Computed values

r2SCAN+rVV10 run on spinel Y2CdS4 finished: vibrational free energy F_vib at T = 50 K = 35 meV/atom, vibrational free energy F_vib at T = 100 K = 31 meV/atom, vibrational free energy F_vib at T = 200 K = 14 meV/atom, vibrational free energy F_vib at T = 298 K = -14 meV/atom, vibrational free energy F_vib at T = 600 K = -142 meV/atom, vibrational free energy F_vib at T = 1000 K = -371 meV/atom
r2SCAN+U run on ZnNiAlO4 in #15 finished: vibrational free energy F_vib at T = 50 K = 78 meV/atom, vibrational free energy F_vib at T = 100 K = 77 meV/atom, vibrational free energy F_vib at T = 200 K = 71 meV/atom, vibrational free energy F_vib at T = 298 K = 59 meV/atom, vibrational free energy F_vib at T = 600 K = -10 meV/atom, vibrational free energy F_vib at T = 1000 K = -158 meV/atom
r2SCAN+U run on CaInVF6 in P312 finished: vibrational free energy F_vib at T = 50 K = 43 meV/atom, vibrational free energy F_vib at T = 100 K = 38 meV/atom, vibrational free energy F_vib at T = 200 K = 20 meV/atom, vibrational free energy F_vib at T = 298 K = -8 meV/atom, vibrational free energy F_vib at T = 600 K = -133 meV/atom, vibrational free energy F_vib at T = 1000 K = -356 meV/atom
DFT-r2SCAN run on CuVO3F in #2 finished: vibrational free energy F_vib at T = 50 K = 69 meV/atom, vibrational free energy F_vib at T = 100 K = 68 meV/atom, vibrational free energy F_vib at T = 200 K = 59 meV/atom, vibrational free energy F_vib at T = 298 K = 43 meV/atom, vibrational free energy F_vib at T = 600 K = -41 meV/atom, vibrational free energy F_vib at T = 1000 K = -207 meV/atom
r2SCAN+rVV10 run on CuAu-ordered copper aluminum selenide finished: vibrational free energy F_vib at T = 50 K = 31 meV/atom, vibrational free energy F_vib at T = 100 K = 26 meV/atom, vibrational free energy F_vib at T = 200 K = 5 meV/atom, vibrational free energy F_vib at T = 298 K = -27 meV/atom, vibrational free energy F_vib at T = 600 K = -168 meV/atom, vibrational free energy F_vib at T = 1000 K = -414 meV/atom
r2SCAN+U run on cobalt(III) phosphate in #20 finished: vibrational free energy F_vib at T = 50 K = 88 meV/atom, vibrational free energy F_vib at T = 100 K = 85 meV/atom, vibrational free energy F_vib at T = 200 K = 75 meV/atom, vibrational free energy F_vib at T = 298 K = 59 meV/atom, vibrational free energy F_vib at T = 600 K = -23 meV/atom, vibrational free energy F_vib at T = 1000 K = -184 meV/atom
DFT-r2SCAN run on Mg2TeO5 in C2/c finished: vibrational free energy F_vib at T = 50 K = 76 meV/atom, vibrational free energy F_vib at T = 100 K = 76 meV/atom, vibrational free energy F_vib at T = 200 K = 69 meV/atom, vibrational free energy F_vib at T = 298 K = 57 meV/atom, vibrational free energy F_vib at T = 600 K = -16 meV/atom, vibrational free energy F_vib at T = 1000 K = -167 meV/atom
r2SCAN+rVV10 run on SrCaZnSbAs in Cmc21 finished: vibrational free energy F_vib at T = 50 K = 24 meV/atom, vibrational free energy F_vib at T = 100 K = 19 meV/atom, vibrational free energy F_vib at T = 200 K = -5 meV/atom, vibrational free energy F_vib at T = 298 K = -40 meV/atom, vibrational free energy F_vib at T = 600 K = -190 meV/atom, vibrational free energy F_vib at T = 1000 K = -450 meV/atom
DFT-r2SCAN run on T′-La2CuO4 in I4/mmm finished: vibrational free energy F_vib at T = 50 K = 50 meV/atom, vibrational free energy F_vib at T = 100 K = 48 meV/atom, vibrational free energy F_vib at T = 200 K = 36 meV/atom, vibrational free energy F_vib at T = 298 K = 16 meV/atom, vibrational free energy F_vib at T = 600 K = -87 meV/atom, vibrational free energy F_vib at T = 1000 K = -280 meV/atom
r2SCAN+U run on pyroxene SrCoGe2O6 finished: vibrational free energy F_vib at T = 50 K = 68 meV/atom, vibrational free energy F_vib at T = 100 K = 67 meV/atom, vibrational free energy F_vib at T = 200 K = 57 meV/atom, vibrational free energy F_vib at T = 298 K = 40 meV/atom, vibrational free energy F_vib at T = 600 K = -47 meV/atom, vibrational free energy F_vib at T = 1000 K = -218 meV/atom
DFT-r2SCAN run on ordered Ba0.5Ca0.5P2O6 in #14 finished: vibrational free energy F_vib at T = 50 K = 94 meV/atom, vibrational free energy F_vib at T = 100 K = 92 meV/atom, vibrational free energy F_vib at T = 200 K = 83 meV/atom, vibrational free energy F_vib at T = 298 K = 68 meV/atom, vibrational free energy F_vib at T = 600 K = -9 meV/atom, vibrational free energy F_vib at T = 1000 K = -162 meV/atom
r2SCAN+rVV10 run on GaGeSb in P-3m1 finished: vibrational free energy F_vib at T = 50 K = 28 meV/atom, vibrational free energy F_vib at T = 100 K = 23 meV/atom, vibrational free energy F_vib at T = 200 K = 1 meV/atom, vibrational free energy F_vib at T = 298 K = -32 meV/atom, vibrational free energy F_vib at T = 600 K = -176 meV/atom, vibrational free energy F_vib at T = 1000 K = -426 meV/atom
r2SCAN+rVV10 run on Cs4RuO4 in #12 finished: vibrational free energy F_vib at T = 50 K = 37 meV/atom, vibrational free energy F_vib at T = 100 K = 30 meV/atom, vibrational free energy F_vib at T = 200 K = 7 meV/atom, vibrational free energy F_vib at T = 298 K = -27 meV/atom, vibrational free energy F_vib at T = 600 K = -171 meV/atom, vibrational free energy F_vib at T = 1000 K = -420 meV/atom
r2SCAN+rVV10 run on Ba3Cu2Zn2As4 in #164 finished: vibrational free energy F_vib at T = 50 K = 22 meV/atom, vibrational free energy F_vib at T = 100 K = 17 meV/atom, vibrational free energy F_vib at T = 200 K = -8 meV/atom, vibrational free energy F_vib at T = 298 K = -44 meV/atom, vibrational free energy F_vib at T = 600 K = -199 meV/atom, vibrational free energy F_vib at T = 1000 K = -464 meV/atom
DFT-r2SCAN run on DyAgSn in #186 finished: vibrational free energy F_vib at T = 50 K = 19 meV/atom, vibrational free energy F_vib at T = 100 K = 13 meV/atom, vibrational free energy F_vib at T = 200 K = -15 meV/atom, vibrational free energy F_vib at T = 298 K = -54 meV/atom, vibrational free energy F_vib at T = 600 K = -219 meV/atom, vibrational free energy F_vib at T = 1000 K = -498 meV/atom
DFT-r2SCAN run on Cs2LiLa(BO3)2 in #57 finished: vibrational free energy F_vib at T = 50 K = 78 meV/atom, vibrational free energy F_vib at T = 100 K = 75 meV/atom, vibrational free energy F_vib at T = 200 K = 61 meV/atom, vibrational free energy F_vib at T = 298 K = 40 meV/atom, vibrational free energy F_vib at T = 600 K = -59 meV/atom, vibrational free energy F_vib at T = 1000 K = -243 meV/atom
DFT-r2SCAN run on CrSiAsO in Pmc21 finished: vibrational free energy F_vib at T = 50 K = 56 meV/atom, vibrational free energy F_vib at T = 100 K = 54 meV/atom, vibrational free energy F_vib at T = 200 K = 42 meV/atom, vibrational free energy F_vib at T = 298 K = 21 meV/atom, vibrational free energy F_vib at T = 600 K = -79 meV/atom, vibrational free energy F_vib at T = 1000 K = -269 meV/atom
DFT-r2SCAN run on RbSr(CO3)F in #187 finished: vibrational free energy F_vib at T = 50 K = 75 meV/atom, vibrational free energy F_vib at T = 100 K = 72 meV/atom, vibrational free energy F_vib at T = 200 K = 56 meV/atom, vibrational free energy F_vib at T = 298 K = 32 meV/atom, vibrational free energy F_vib at T = 600 K = -76 meV/atom, vibrational free energy F_vib at T = 1000 K = -272 meV/atom
DFT-r2SCAN run on lithium orthothioborate in #62 finished: vibrational free energy F_vib at T = 50 K = 59 meV/atom, vibrational free energy F_vib at T = 100 K = 57 meV/atom, vibrational free energy F_vib at T = 200 K = 46 meV/atom, vibrational free energy F_vib at T = 298 K = 27 meV/atom, vibrational free energy F_vib at T = 600 K = -70 meV/atom, vibrational free energy F_vib at T = 1000 K = -254 meV/atom
r2SCAN+rVV10 run on Nb3SeI3Br4 in P3m1 finished: vibrational free energy F_vib at T = 50 K = 26 meV/atom, vibrational free energy F_vib at T = 100 K = 21 meV/atom, vibrational free energy F_vib at T = 200 K = -2 meV/atom, vibrational free energy F_vib at T = 298 K = -36 meV/atom, vibrational free energy F_vib at T = 600 K = -184 meV/atom, vibrational free energy F_vib at T = 1000 K = -439 meV/atom
DFT-r2SCAN run on Ag2Cu2O3 in I41/amd finished: vibrational free energy F_vib at T = 50 K = 51 meV/atom, vibrational free energy F_vib at T = 100 K = 48 meV/atom, vibrational free energy F_vib at T = 200 K = 32 meV/atom, vibrational free energy F_vib at T = 298 K = 8 meV/atom, vibrational free energy F_vib at T = 600 K = -105 meV/atom, vibrational free energy F_vib at T = 1000 K = -312 meV/atom
r2SCAN+U run on GaTiF6 in #2 finished: vibrational free energy F_vib at T = 50 K = 56 meV/atom, vibrational free energy F_vib at T = 100 K = 54 meV/atom, vibrational free energy F_vib at T = 200 K = 43 meV/atom, vibrational free energy F_vib at T = 298 K = 24 meV/atom, vibrational free energy F_vib at T = 600 K = -72 meV/atom, vibrational free energy F_vib at T = 1000 K = -256 meV/atom
DFT-r2SCAN run on Sc2Co21B6 in #225 finished: vibrational free energy F_vib at T = 50 K = 50 meV/atom, vibrational free energy F_vib at T = 100 K = 48 meV/atom, vibrational free energy F_vib at T = 200 K = 37 meV/atom, vibrational free energy F_vib at T = 298 K = 18 meV/atom, vibrational free energy F_vib at T = 600 K = -83 meV/atom, vibrational free energy F_vib at T = 1000 K = -274 meV/atom
DFT-r2SCAN run on Y2HfO5 in Cmcm finished: vibrational free energy F_vib at T = 50 K = 62 meV/atom, vibrational free energy F_vib at T = 100 K = 60 meV/atom, vibrational free energy F_vib at T = 200 K = 51 meV/atom, vibrational free energy F_vib at T = 298 K = 33 meV/atom, vibrational free energy F_vib at T = 600 K = -57 meV/atom, vibrational free energy F_vib at T = 1000 K = -232 meV/atom